C2H6Zn (space group P21/c)
functional: LDA
cell volume (18 atoms): 152.4 Å³